{"compound": "P-4m2 HgCdTe2(100) [zincblende (110)] on P-4m2 Si3Ge(112) [diamond structure (110)]", "method": "r2SCAN+rVV10 with HSE06 band edges", "VBO (HgCdTe₂ − Si₃Ge) [eV]": -0.35, "CBO (HgCdTe₂ − Si₃Ge) [eV]": -0.74}
{"compound": "film of NaCl(100) on AgGaS₂(110), coincidence cell 2", "method": "r2SCAN+rVV10 with HSE06 band edges", "VBO (NaCl − AgGaS₂) [eV]": -2.18, "CBO (NaCl − AgGaS₂) [eV]": 2.24}
{"compound": "film of WS₂(0001) on YCuO₂(112̄0)", "method": "r2SCAN+rVV10 with HSE06 band edges", "VBO (WS₂ − YCuO₂) [eV]": -0.178, "CBO (WS₂ − YCuO₂) [eV]": -2.60}
{"compound": "film of CaWO₄(001) on AlGa₃N₄(010) [wurtzite (11-20)]", "method": "r2SCAN+rVV10 with HSE06 band edges", "VBO (CaWO₄ − AlGa₃N₄) [eV]": -1.59, "CBO (CaWO₄ − AlGa₃N₄) [eV]": 0.26}